- WSnS4 (tungsten tin sulfide) in #187: r2SCAN+rVV10 cell volume V 120.9 Å³, number of formula units Z 1, volume per atom 20.15 Å³
- Pd3SnO5 (palladium tin oxide) in #47: r2SCAN+rVV10 unit-cell volume 115.2 Å³, number of formula units Z 1
- intermetallic Pd3Sn in #59: DFT-PBEsol cell volume 125.4 Å³, number of formula units Z 2
- Au5AgSb (gold silver antimonide) in #123: DFT-r2SCAN conventional cell volume 138.0 Å³, number of atoms in the cell 7
- intermetallic HfNiCu2 in #59: DFT-r2SCAN cell volume V 107.5 Å³, number of formula units Z 2, volume per atom 13.44 Å³
- MgZn2Se3 (magnesium zinc selenide) in #8: DFT-r2SCAN cell volume 573.8 Å³, number of formula units Z 4
- YZrPSe in R3m: LAK cell volume V (hexagonal axes) 266.5 Å³, number of atoms in the cell 12
- KHg2TiF6 (potassium mercury titanium fluoride) in #2: r2SCAN+U cell volume V (Z = 2) 391.4 Å³